First-principles data

Task: estimate the r2SCAN result for Pd2CaNaH4 [P4/mmm].
Answer: unit cell volume (8 atoms) 91.84 Å³

Task: estimate the r2SCAN result for AuNi2Sc6 [Immm].
Answer: unit cell volume 702.4 Å³, number of formula units Z 4 and volume per atom 19.51 Å³

Q: What does HISS give for HgCuInSiS4 [I-4]?
A: The unit cell volume (16 atoms) is 358.0 Å³.

Q: What does EAM (force field) give for MoTi [Cmmm] (remark: doubtful: it relaxed to a cell whose proportions differ from the given one's by over 8%)?
A: The unit cell volume (Z = 2) is 66.07 Å³.